Formula & Symmetry & Case & Functional & Remark & Energy of defect formation with the Fermi level at the gap centre [eV] \\
\hline
Ca$_{2}$MgAs$_{2}$ & Cmc2$_{1}$, orthorhombic & chromium-on-magnesium substitution (CrMg), optimal growth conditions for forming the defect & r²SCAN+rVV10 with HSE06 band edges & - & 0.55 \\
wurtzite magnesium telluride & P6$_{3}$mc, hexagonal & neodymium-on-magnesium substitution (NdMg), optimal growth conditions for forming the defect & r²SCAN+rVV10 with HSE06 band edges & further charges may be stable & 0.90 \\